crystal; symmetry; case; method; remark; result; lab value
orthorhombic Ag3 F8 Si1; C222; -; HSE06; -; "magnitude of the largest Ag magnetic moment within atomic spheres 0.22 Bohr magnetons; magnitude of the largest F magnetic moment within atomic spheres 0.14 Bohr magnetons"; -
monoclinic Nb10 Ta1; C2/m; -; mTASK; -; N(E) within ~0.4 eV of EF 1.281 states/eV per atom; -
Ge2SnSSe2; C2; C2 order with 56% unlike pairs; optB86b-vdW; doubtful: it includes the strain energy of another functional's geometry; configurational energy (Imm2 ordering taken as zero) -4.169 meV/atom; -
Li9Ir8Al19; P-31m; -; r²SCAN; -; formation energy per atom -0.72 eV per atom; -
tetragonal Cr1 Ge3 Pt4 Y2; P-4m2; -; r²SCAN; -; "elastic constant C11 183 GPa; elastic constant C12 92.6 GPa; elastic constant C13 137 GPa; elastic constant C33 199 GPa; elastic constant C44 41.4 GPa; elastic constant C66 4.0 GPa"; -
Zr3BeB5; P-62m; -; r²SCAN; -; formation energy per atom -0.94 eV per atom; -
orthorhombic barium tetratitanate; Pmmn; -; r²SCAN; -; "shear modulus G 59.8 GPa; Young's modulus E 159 GPa; ν 0.33; crystal density 4.50 g cm⁻³; K 152 GPa; elastic anisotropy index Aᵁ 0.33"; density 4.6 g/cm³ (given as specific gravity)
monoclinic Ag2 F8 Ni1; P21/c; -; r²SCAN+U; -; elastic constant C46 1.5 GPa; -